AuRhSe2 [R-3m] / PET-OMat-S (machine-learned potential) / second-order elastic constant C44: 4.83 GPa / isotropic Poisson ratio (VRH): 0.407 / speed of sound (longitudinal, polycrystalline): 3.497 km/s / transverse acoustic velocity vT in polycrystalline form: 1.382 km/s / Debye temperature ΘD from the average sound velocity: 164.7 K
Ca2PtSi3 [Fmmm] / r2SCAN / Pt 5d electron count per atom (filled states): 9.2 / centroid of the occupied Pt 5d PDOS (EF = 0): -3.58 eV / Si 3p electron count per atom (filled states): 3.3 / centroid of the occupied Si 3p PDOS (EF = 0): -3.06 eV
orthorhombic CaNbO3 / r2SCAN / TCR at 300 K: 0.46 % per K / resistivity ρ at T = 77 K: 1.5 μΩ-cm / electrical resistivity ρ at 300 K of a 8 nm wire oriented along the most favourable of the three axes: 36 μΩ-cm / current-weighted electron mean free path at 300 K: 6.7 nm / Drude lifetime τD at T = 300 K: 13 fs / κe (Wiedemann–Franz, 300 K): 32 W m⁻¹ K⁻¹
Bi3 La4 O2 Sr2 [I4/mmm] / r²SCAN+rVV10 / wavelength of the dip in reflectivity: 690 nm / dip reflectivity R_dip: 23 %
ordered Hf0.25Zr0.75WN [I4mm] / LDA / DOS within ~0.4 eV of EF: 0.434 states/eV per atom
B2 Fe1 W2 [P4/mbm] / r2SCAN / DOS at EF with SOC: 0.35 per eV per atom / cohesive energy per atom with spin-orbit coupling (SOC): 6.80 eV atom⁻¹
Fe11 V1 Y1 [Imm2] / r2SCAN / ΔEf: -0.03 eV atom⁻¹
SrCaGaGe [Amm2] / r2SCAN / cell volume per atom: 27.7 Å³ per atom
Cr1 Hf2 N1 [Immm], in the unit cell of Hf2TiN / HSE06 / calculated band gap: 0.00 eV
Cd1 Sn2 Te3 [I4/mmm] / HSE06 / DOS within ~0.2 eV of EF: 0.142 states/eV per atom
Ge4 Mn5 O18 [C2/m] / r²SCAN, with faces that a learned potential relaxed and DFT didn't / E_form of a 5 nm particle from MLFF-relaxed slabs not re-relaxed in DFT: -1.785 eV atom⁻¹
Mo2OCl8 [C2/m] / r²SCAN+U+rVV10 shifted to the HSE06 gap / long-wavelength refractive index: 2.55 / ε_inf: 6.53 / real part of the complex refractive index at 589 nm: 2.40 / Δn(λ → ∞): 0.622 / birefringence at 589 nm: 1.873 / photon energy at which the direct absorption coefficient reaches 1 μm⁻¹: 1.15 eV
La1 P4 Ru4 Y1 [P4/mmm] / r2SCAN / unscreened Drude plasma frequency ħω_p: 4.17 eV / minimum principal-axis bare plasma energy ħω_p,min: 3.80 eV / first (lowest) plasmon energy: 17.80 eV / solar-weighted absorptance of an optically thick sample: 50 % / T_vis of a 10 nm film: 30 % / energy width ΔE of the hyperbolic window: 0.00 eV
I41md NbAs(001) on Pa-3 PtP2(100) / r²SCAN+rVV10 / shortest distance across the interface: 2.44 Å
ordered Zr0.25Ti0.75 [Pmmn] / r2SCAN / Zr 4d partial density of states at the Fermi level per eV per Zr atom: 0.49 / Ti 3d partial density of states at the Fermi level per eV per Ti atom: 0.97
CoWO3F2 [Cmcm] / r²SCAN+U / incompressibility: 107 GPa